| compound | space group | theory | Re εr at 633 nm wavelength | imaginary permittivity ε″ at 633 nm |
|---|---|---|---|---|
| TiTa14Nb | Cmmm | DFT (r2SCAN) | -4.9 | 6.6 |
| CuGe8La4 | Pmm2 | DFT (r2SCAN) | 0.35 | 16 |
| Fe2La2Mg | Cmmm | DFT (r2SCAN) | -3.9 | 18 |
| RhRu2Sc4Sn | R-3m | DFT (r2SCAN) | -1.0 | 12 |